Crystal	Space group	Functional	Result
Ti3Cr2	#166	DFT-LDA	density of states within about 0.2 eV of the Fermi level 1.059 states/eV per atom
θ-CuGa2	P4/mmm	r2SCAN meta-GGA	density of states within about 0.2 eV of the Fermi level 0.236 states/eV per atom; mean Fermi velocity 11.84 10⁵ m/s